K2MnBr2Cl2 (Immm, #71)
functional: r²SCAN+U+rVV10
distance to the next valence band of its spin: 0.07 eV

Na2YPuO6 (R3, #146)
functional: r²SCAN
distance to the next valence band of its spin: 0.01 eV

GaCrS3 (C2/c)
functional: r²SCAN
distance to the next valence band of its spin: 0.04 eV

CsCuMgF6 (Imma, #74)
functional: r²SCAN
distance to the next valence band of its spin: 0.10 eV

BaRhV2O8 (P-3, #147)
functional: r²SCAN
distance to the next valence band of its spin: 0.06 eV

Na2YNpSe4 (P2/m, #10)
functional: r²SCAN+rVV10
distance to the next valence band of its spin: 0.32 eV

CaMnF5 (C2/c, #15)
functional: r²SCAN+U
distance to the next valence band of its spin: 0.00 eV

Gd5O4(TeO3)2I3 (C2/m, #12)
functional: r²SCAN
distance to the next valence band of its spin: 0.22 eV

Rb4Pa3PuS12 (Im-3m)
functional: r²SCAN+rVV10
distance to the next valence band of its spin: 0.00 eV

Ba2GdRuO6 (Fm-3m)
functional: r²SCAN
distance to the next valence band of its spin: 0.21 eV

Mg30CoTiO32 (P4/mmm, #123)
functional: r²SCAN+U
distance to the next valence band of its spin: 0.08 eV
distance to the valence top of the other spin: 0.56 eV

Cs2RbMn3Cl9 (R-3m, #166)
functional: r²SCAN+U+rVV10
distance to the next valence band of its spin: 0.00 eV

RbMnW2O8 (C2/m, #12)
functional: r²SCAN+U
distance to the next valence band of its spin: 0.69 eV

NaOsTeO6 (P312, #149)
functional: r²SCAN
distance to the next valence band of its spin: 0.15 eV

ZnCoF6 (R-3, #148)
functional: r²SCAN+U
distance to the next valence band of its spin: 0.00 eV

C20H20CoN2O8 (P-1, #2)
functional: r²SCAN+rVV10
distance to the next valence band of its spin: 0.12 eV

CaCoF5 (P2_1/c, #14)
functional: r²SCAN+U
distance to the next valence band of its spin: 0.00 eV

Sr2CoPoO6 (P2_1/c, #14)
functional: r²SCAN+U
distance to the next valence band of its spin: 0.01 eV

KNiPaS4 (P-1, #2)
functional: r²SCAN
distance to the next valence band of its spin: 0.03 eV

AlNbVO6 (P4_2nm, #102)
functional: r²SCAN+U
distance to the next valence band of its spin: 0.50 eV

Rb4Ac3PuS8 (R-3m, #166)
functional: r²SCAN+rVV10
distance to the next valence band of its spin: 0.12 eV
distance to the valence top of the other spin: 1.49 eV

Sr2Fe(BO3)2 (C2/m)
functional: r²SCAN+U
distance to the next valence band of its spin: 1.15 eV

BaAgZnF7 (P21/c)
functional: r²SCAN
distance to the next valence band of its spin: 0.00 eV

C12H12CuN2O2S (P-1)
functional: r²SCAN+rVV10
distance to the next valence band of its spin: 0.13 eV